First-principles data

With r²SCAN+rVV10, we obtain for the Mo(110)/1L-MoSSe (Se side down) contact an ideal work of separation (unrelaxed) of 1.59 J/m2, a vertical distance between the monolayer and the surface of 2.49 angstrom, a contact work function of 4.67 eV and a vacuum level shift on adding the 2D layer of 0.498 eV.
With r²SCAN+rVV10, we obtain for the NbC(100)/1L-SnS₂ contact (remark: the sheet didn't stay whole) an ideal work of separation (unrelaxed) of 1.179 J/m2, a vertical distance between the monolayer and the surface of 2.651 angstrom, a contact work function of 3.730 eV and a vacuum level shift on adding the 2D layer of 1.292 eV.